DFT results

[PBEsol] ordered MgS0.5Se0.5 [#156]: volume of the conventional unit cell = 194.2 Å³, number of atoms in the cell = 8
[GFN1-xTB (tight binding)] SiSn [#187]: volume of the conventional unit cell = 109.0 Å³, number of formula units Z = 2, volume per atom = 27.25 Å³
[EAM (force field)] FePtNi2 [#166]: volume of the conventional unit cell (hexagonal axes, Z = 3) = 143.4 Å³
[PBE+D3] rock-salt NaCl [Fm-3m]: volume of the conventional unit cell = 173.6 Å³, number of atoms in the cell = 8
[HSEsol] Mg27PtSe26 [#216]: volume of the conventional unit cell (Z = 4) = 5586 Å³
[r2SCAN] Y7Al8ThO24 [#6]: volume of the conventional unit cell (Z = 1) = 411.6 Å³
[SevenNet-l3i5 (machine-learned potential)] UWN4 [P4/mmm]: volume of the conventional unit cell = 66.42 Å³, number of formula units Z = 1
[MS-PBEl] Mo2NiRh [Cmmm]: volume of the conventional unit cell (8 atoms) = 110.0 Å³
[r2SCAN] chalcopyrite CuInSe2 [I-42d]: volume of the conventional unit cell = 393.3 Å³, number of formula units Z = 4, volume per atom = 24.58 Å³
[PBE] BST 50/50 [#123]: volume of the conventional unit cell = 126.7 Å³, number of atoms in the cell = 10
[B3LYP] sinoite (disilicon dinitride oxide): volume of the conventional unit cell (20 atoms) = 241.2 Å³
[r2SCAN] MgAg3 [Pmmn]: volume of the conventional unit cell (8 atoms) = 139.6 Å³, volume per atom = 17.45 Å³
[PET-OMat-S (machine-learned potential)] MnFe2Pt3 [#10] (remark: not the ground state): volume of the conventional unit cell = 85.79 Å³, number of formula units Z = 1
[r2SCAN] LiSi5C5 [#156]: volume of the conventional unit cell = 238.9 Å³, number of atoms in the cell = 22
[r²SCAN+rVV10] AgCdScI6 [#149]: volume of the conventional unit cell (9 atoms) = 318.2 Å³
[PET-OMat-S (machine-learned potential)] Ni6PtGe4 [#156]: volume of the conventional unit cell = 147.9 Å³, number of formula units Z = 1
[r²SCAN+D3(BJ)] Hf2SnS4Te2 [#156]: volume of the conventional unit cell = 228.1 Å³, number of formula units Z = 1, volume per atom = 25.34 Å³
[HSE06] TaRhNi2 [#123]: volume of the conventional unit cell = 51.10 Å³, number of atoms in the cell = 4, volume per atom = 12.78 Å³
[r²SCAN+rVV10] Ni2SbTe2 [#194]: volume of the conventional unit cell = 208.4 Å³, number of formula units Z = 2, volume per atom = 20.84 Å³
[r2SCAN] Y3ScO6 [#206]: volume of the conventional unit cell (Z = 8) = 1131 Å³
[LDA] Ni2AgIn3 [#65]: volume of the conventional unit cell = 213.4 Å³, number of atoms in the cell = 12
[PBEsol+D3] Na3SeF [#221]: volume of the conventional unit cell (5 atoms) = 88.62 Å³
[r2SCAN] W3Sn2 [#59]: volume of the conventional unit cell = 1658 Å³, number of atoms in the cell = 80, volume per atom = 20.73 Å³
[rVV10] tin sesquiselenide [#164]: volume of the conventional unit cell (Z = 1) = 137.2 Å³